Computed values

Compound; Space group; Case; Functional; Result
InAlPAs; Pmm2, orthorhombic; under biaxial strain of -1% in the (001) plane; DFT (PBEsol); "d_max from Al to its first coordination shell 2.451 Å; lattice strain perpendicular to the (001) planes 1.084 %"
Al4P3As; Pm, monoclinic; under biaxial strain of +1.5% in the (100) plane; DFT (PBEsol); "d_max from Al to its first coordination shell 2.477 Å; lattice strain perpendicular to the (100) planes -1.026 %"